r2SCAN run on trigonal V2C (space group P-3m1) finished: unit cell volume = 32.28 Å³, number of formula units Z = 1, volume per atom = 10.76 Å³
LDA run on MgAs2O6 (space group P-31m) finished: unit cell volume = 90.02 Å³, number of formula units Z = 1
r2SCAN run on tetragonal NaPtPS4 (space group I4/mcm) finished: unit cell volume (Z = 4) = 666.4 Å³
PBE+D3(BJ) run on Cs2LiAgCl4 (space group P4mm) finished: unit cell volume = 242.4 Å³, number of atoms in the cell = 8
HSE06 run on cubic Rb2HgSe (space group Fm-3m) finished: unit cell volume (Z = 4) = 582.9 Å³
r2SCAN+D4 run on TeSe2 (space group P31) finished: unit cell volume = 270.2 Å³, number of formula units Z = 3, volume per atom = 30.02 Å³
r2SCAN run on hexagonal YPO4 (space group P6_422) finished: unit cell volume = 255.4 Å³, number of formula units Z = 3, volume per atom = 14.19 Å³
r2SCAN run on cubic Sc3Te4 (space group I-43d) finished: unit cell volume (Z = 4) = 745.1 Å³